DFT results

Compound, Space group, Functional, Remark, Pugh's ratio B/G, Longitudinal sound velocity vL [km s⁻¹], vt [km s⁻¹], Average sound speed v_avg [km s⁻¹], T_Debye [K], Minimum lattice thermal conductivity κ_min [W m-1 K-1]
Ca2AuSn, "P4/mmm, #123", r²SCAN, "metallic, and in good metals electrons carry most of the heat", 1.87, 3.63, 2.03, 2.26, 228, 0.49
La4PdGa3, "Pmm2, #25", r²SCAN, "metallic, and in good metals electrons carry most of the heat", 3.03, 3.41, 1.63, 1.84, 182, 0.41
GdNiAl2, "Cmcm, #63", r²SCAN, "metallic, and in good metals electrons carry most of the heat", 1.72, 5.11, 2.93, 3.25, 369, 0.89
ordered Mg0.5Zn0.5V2O5, "Amm2, #38", r2SCAN+U, -, 2.91, 6.67, 3.24, 3.64, 465, 1.3
Ti6IrPt, "Pm-3, #200", r²SCAN, "metallic, and in good metals electrons carry most of the heat", 2.91, 5.30, 2.57, 2.89, 343, 0.92
Sc4Sb3S, "Cmmm, #65", r²SCAN, "metallic, and in good metals electrons carry most of the heat", 1.61, 5.20, 3.03, 3.36, 349, 0.76
MoFe2Ni, "I-4m2, #119", r²SCAN, "metallic, and in good metals electrons carry most of the heat", 2.64, 5.77, 2.89, 3.24, 420, 1.2
C12H12F4O8Zn, P-1, r2SCAN+rVV10, -, 1.78, 3.89, 2.21, 2.45, 344, 1.0